DFT results

We ran HSE06 + spin-orbit coupling on electrons in Hg2P3Cl [C2/c, No. 15] and found that its maximum S²σ/τ at 600 K for abs(S) ≥ 100 μV/K is 13 ×10¹⁰ W/(m K² s) and its maximum S²σ/τ at 900 K for abs(S) ≥ 100 μV/K is 27 ×10¹⁰ W/(m K² s).
We ran r2SCAN on NiPdZn2 [P4/mmm, No. 123] and found that its size of the Pd NMR quadrupolar coupling C_Q is 82.2 MHz, its maximum palladium nuclear quadrupole resonance (NQR) frequency is 24.7 MHz, its zinc electric field gradient (V_zz) is -1.64 ×10²¹ V/m², its electric field gradient asymmetry η at the zinc nucleus is 0.63, its size of the Zn NMR quadrupolar coupling C_Q is 4.83 MHz and its maximum zinc nuclear quadrupole resonance (NQR) frequency is 1.36 MHz.
We ran r²SCAN+rVV10 on a-Sb51Ge17Se26Te6 (remark: a learned potential made the glass) and found that its c_v (harmonic, 500 K) is 0.240 J g⁻¹ K⁻¹ and its c_v (harmonic, 600 K) is 0.241 J g⁻¹ K⁻¹.
When Mn2FeGa [Fm-3m, No. 225] is calculated with r2SCAN, the largest magnetic moment from the spin density integrated over an atomic sphere is 3.39 μB.
We ran r2SCAN on Ti3Fe2Be [P4/mmm, No. 123] and found that its V/N is 12.6 Å^3/atom.
When Pd2Au [I4/mmm, No. 139] is calculated with r2SCAN, the orbital-resolved DOS at E_F for Pd 4d (eV⁻¹ per Pd atom) is 1.53 and the orbital-resolved DOS at E_F for Au 5d (eV⁻¹ per Au atom) is 0.31.
When AgMg2NpO6 [R3] is calculated with r2SCAN, the heat of formation is -2.35 eV per atom.
When Pd6ZnAs2 [C2/m] is calculated with r2SCAN, the ε_1 at 633 nm is -8.3 and the imaginary dielectric function ε_2(633 nm) is 16.
When the Te 3d core level of Nb2Te3 [C2/m] (reference: NiTe2, in space group 164) is calculated with r2SCAN, the electron binding energy with the Fermi level taken as zero is 572.49 eV, the binding energy shift ΔE_B is -0.13 eV, the initial-state BE shift is -0.59 eV and the final-state contribution to the CLS is 0.46 eV.
When interstitial F in KY3F10 [Fm-3m] (in the growth that favours it most) is calculated with r²SCAN with HSE06 band edges, the formation energy at the VBM for charge state +1 is 0.22 eV, the formation energy at the VBM for charge state 0 is 1.33 eV and the formation energy at the VBM for charge state -1 is 3.06 eV.
When LaPd2Au [Pmma, No. 51] is calculated with r2SCAN, the orbital-resolved DOS at E_F for La 5d (eV⁻¹ per La atom) is 0.38, the orbital-resolved DOS at E_F for La 4f (eV⁻¹ per La atom) is 0.046, the orbital-resolved DOS at E_F for Pd 4d (eV⁻¹ per Pd atom) is 0.098 and the orbital-resolved DOS at E_F for Au 5d (eV⁻¹ per Au atom) is 0.037.
When Hg4SiO4 [P-1] is calculated with r²SCAN+rVV10, the calculated VBM–CBM gap is 1.59 eV.
We ran r2SCAN on K4ThMo4O16 [I41/a, No. 88] and found that its number of electrons in occupied 3p states per K atom is 6.0, its K 3p-band center vs. VBM (occupied states) is -10.51 eV, its number of electrons in occupied 6d states per Th atom is 1.3, its Th 6d-band center vs. VBM (occupied states) is -2.87 eV, its number of electrons in occupied 5f states per Th atom is 0.6 and its Th 5f-band center vs. VBM (occupied states) is -1.70 eV.
We ran r²SCAN with HSE06 band edges on S vacancy in Zn4Se3S [P-43m] (in the growth that favours it most) (remark: further charges may be stable) and found that its energy of defect formation with the Fermi level at the gap centre is 1.73 eV.
When Ra2HgF8 [Immm, No. 71] is calculated with r2SCAN, the shortest Hg–F bond length is 2.00 angstrom, the F–F nearest-neighbor distance is 2.57 angstrom and the shortest Ra–F bond length is 2.73 angstrom.
We ran r²SCAN+rVV10 on 3R-niobium(IV) sulfide [R3m, No. 160] and found that its average linear TEC at T = 100 K is 5.2 10⁻⁶/K, its average linear TEC at T = 200 K is 7.7 10⁻⁶/K, its average linear TEC at T = 300 K is 8.5 10⁻⁶/K, its average linear TEC at T = 400 K is 8.7 10⁻⁶/K, its average linear TEC at T = 500 K is 8.8 10⁻⁶/K and its average linear TEC at T = 700 K is 8.8 10⁻⁶/K.
We ran AM05 on ordered Hg0.5Zn0.5S [R3m, No. 160] (remark: without LO-TO splitting) and found that its highest optical phonon frequency at Γ is 318 cm^-1.
When SrFe2C2 [I4/mmm, No. 139] is calculated with r2SCAN, the C11 is 259 GPa, the C12 is 54.5 GPa, the C13 is 37.7 GPa, the C33 is 177 GPa, the C44 is 35.5 GPa and the C66 is 133 GPa.
We ran HSE06 on a (101)-oriented surface of Hf5NbFe4 [P4/mmm, No. 123] (6.1 Å film) (remark: doubtful) and found that its electronic density of states near the Fermi level (within about 0.2 eV) is 0.582 states/eV per atom.
We ran r2SCAN on the (210) surface of ZrNi4Si2 [P42/mnm] (no spin) and found that its surface energy γ is 2.35 J m⁻².
When the S vacancy in BaSF [C2/m, No. 12] (in the growth that favours it most) is calculated with r²SCAN with HSE06 band edges, the formation energy at the VBM for charge state 0 is 0.76 eV.
When W3Ta8Mo [Immm] (at 4 GPa) is calculated with EAM (force field) (remark: without LO-TO splitting), the highest optical phonon frequency at Γ is 215 cm^-1.
We ran r2SCAN on Cu2HfTe2S [C2/m] and found that its Fermi-level DOS including spin-orbit effects is 0.006 per eV per atom.
We ran r2SCAN on Ca5Au6Ga4 [Cm, No. 8] and found that its number of electrons in occupied 5d states per Au atom is 9.7, its mean energy of the filled gold 5d states measured from the Fermi level is -4.77 eV, its number of electrons in occupied 4s states per Ga atom is 1.5, its mean energy of the filled gallium 4s states measured from the Fermi level is -6.29 eV, its number of electrons in occupied 4p states per Ga atom is 2.9 and its mean energy of the filled gallium 4p states measured from the Fermi level is -2.46 eV.